First-principles data

tetragonal LaNiGa3 [No. 119]; GGA-PBEsol; lowest optical phonon frequency at Γ (imaginary shown as negative) 25.85 cm-1